DFT results

Q: What does r2SCAN+rVV10 give for cubic Br6 Cs2 Np1 (space group Fm-3m)?
A: The unit-cell volume is 1322 Å³, the number of formula units Z is 4 and the volume per atom is 36.71 Å³.

Q: What does DFT (PBE) give for trigonal Mn1 Mo1 P2 (space group P-3m1)?
A: The conventional cell volume is 54.24 Å³ and the number of formula units Z is 1.

Q: What does r2SCAN+SOC give for tetragonal Ca1 Ge1 Pd2 Si1 (space group I4mm)?
A: The unit-cell volume (10 atoms) is 179.9 Å³.

Task: estimate the r2SCAN meta-GGA result for tetragonal Cu3 V1 Zn2 (space group P4/mmm).
Answer: cell volume V (Z = 1) 74.36 Å³

Q: What does PET-MAD-S 1.6 (machine-learned potential) give for Sr2Ag2In (space group C2/c)?
A: The conventional cell volume (20 atoms) is 569.4 Å³.

Task: estimate the r2SCAN+SOC result for K2HfBrI5 (space group I4mm).
Answer: volume of the conventional unit cell (Z = 2) 751.7 Å³

Q: What does r2SCAN meta-GGA give for Pt15ZnSi8 (space group I-4m2)?
A: The cell volume is 743.0 Å³ and the number of formula units Z is 2.

Task: estimate the DFT (PBEsol) result for rhombohedral Al2 P1 Sb1 (space group R-3m).
Answer: cell volume V (hexagonal axes) 231.4 Å³ and number of atoms in the cell 12

Task: estimate the r2SCAN meta-GGA result for monoclinic Ni3 S2 Th2 (space group P2_1/c).
Answer: unit cell volume 262.6 Å³, number of atoms in the cell 14 and volume per atom 18.76 Å³

Q: What does HSE06 hybrid DFT give for MgAlBO4 (space group Pnma)?
A: The volume of the unit cell is 241.6 Å³ and the number of formula units Z is 4.

Task: estimate the DFT (PBE) result for orthorhombic Hf1 O9 Sn3 Zr2 (space group Cmmm).
Answer: unit-cell volume (30 atoms) 435.7 Å³

Task: estimate the r2SCAN meta-GGA result for Ti3Ni16Ru4P6 (space group R3m).
Answer: unit cell volume (hexagonal axes) 1029 Å³, number of atoms in the cell 87 and volume per atom 11.83 Å³